Calculated properties

- AlScF₆ in Fm3̄m, #225: PET-MAD-S 1.6 (machine-learned potential) lowest Γ-point phonon frequency excluding acoustic modes (imaginary reported as negative) -43.07 cm⁻¹